DFT results

Calculations on a Ta dopant on a Ga site (Ta_Ga) in α-gallium oxide in R-3c, No. 167 (1 in every 16 substituted) with DFT (r2SCAN) (remark: doubtful: the run may have ended in a false, metastable or unconverged electronic or spin state) yield a unit-cell edge length a of 5.029 Å, a unit-cell edge length c of 13.57 Å, an average distance from the dopant site to its 6 nearest neighbors of 2.080 Å and a change in average atomic volume of 2.776 %.

With DFT (PBEsol), we obtain for Pt2Si in P31m a unit-cell edge length a of 6.475 Å and a unit-cell edge length c of 3.561 Å.